formula, symmetry, functional, remark, alloy formation enthalpy from the Fm3̄m parent compounds LiCl and LiH [meV/atom]
Li₂HCl, "P4/mmm, tetragonal", PET-OMAD-S (machine-learned potential), doubtful: the cell and its end members may not have kept one structure, 126.1